Crystal, Symmetry, System, Functional, Remark, Result
Ti2MnRh3, Cmmm, -, DFT-r2SCAN, -, ρλ product along the least favorable axis 24.2 ×10⁻¹⁶ Ω m²; degree of spin polarization of the current -37 %
Ba2Cu2RhO6, R-3m, -, DFT-r2SCAN, -, local magnetic moment on Cu 0.49 Bohr magnetons; local magnetic moment on Rh 0.61 Bohr magnetons; local magnetic moment on O 0.20 Bohr magnetons
LaCu₂BiO₂Se₂, P4mm, +1% (100) biaxial strain, DFT-PBEsol, -, frequency of the lowest Γ-point optical mode (negative values denote imaginary frequencies) 46.60 cm^-1
ZrTiPd, P4/nmm, -, DFT-r2SCAN, -, compression modulus 138 GPa
ordered YAu₂Ga₁.₅Al₀.₅, P-4m2, -, DFT-r2SCAN, -, CIE L* 76; colour parameter a* 3; color parameter b* 2; colour coordinate C* (CIELAB) 4
K₄CdCl₆, R-3c, for T = 300 K, r2SCAN+rVV10, -, a-axis κph within one 100 nm crystallite 0.55 W/m-K; lattice thermal conductivity along the b axis within a single 100 nm grain 0.55 W/m-K; lattice contribution to the thermal conductivity along c within one grain of size 100 nm 0.77 W/m-K
V₆Si₅, Ibam, -, DFT-r2SCAN, -, energy span of the magnon dispersion 170 meV
Fe₇Ni₂, C2/m, -, DFT-r2SCAN, -, volume per atom 11.6 Å3/atom
Tl₂InTaCl₈, P2/m, -, r2SCAN+rVV10, -, volume per atom 31.4 Å3/atom
AgPdO(AsO₄), C2/c, -, DFT-r2SCAN, -, percentage of solar radiation absorbed by an opaque slab 68 %; fraction of daylight transmitted by a 10-nm-thick film 60 %; hyperbolic spectral bandwidth Δ(ħω) 0.00 eV; mean interband ε″ (800–2500 nm) 11
orthorhombic Y₃TaO₇ (100) with a tetragonal InGaAs₂ (100) [zincblende (110)] overlayer, -, -, r2SCAN+rVV10 with HSE06 band edges, -, valence-band offset (InGaAs₂ minus Y₃TaO₇) 2.67 eV; conduction-band offset (InGaAs₂ minus Y₃TaO₇) -1.84 eV
Sc2Cu2Sn, Cmmm, -, DFT-r2SCAN, -, nearest-neighbour Cu–Cu distance 2.44 Å; nearest-neighbour Cu–Sn distance 2.66 Å; nearest-neighbour Sc–Cu distance 2.73 Å
pseudowollastonite (CaSiO3), C2/c, "O vacancy, site 8f at 0.15 0.15 0.19", r2SCAN with HSE06 band edges, further charges may be stable, E(+/0) - E_VBM 3.04 eV; E_CBM - E(+/0) 3.50 eV
Co₂RuGaC, P4/mmm, -, DFT-r2SCAN, -, CIE L* 77; colour parameter a* 2; color parameter b* 6; colour coordinate C* (CIELAB) 6
a-Si₀.₅₉Al₀.₂₄Ba₀.₁₇O₁.₇₁, -, -, r2SCAN+rVV10, a learned potential made the glass; this method failed its lab check; its conductivities tend to be low, Allen–Feldman (AF) thermal conductivity at room temperature 0.752 W/m-K; heat diffusivity at room temperature 0.418 mm²/s
RbLuF₄, P2₁/c, -, DFT-r2SCAN, -, volume per atom 16.7 Å3/atom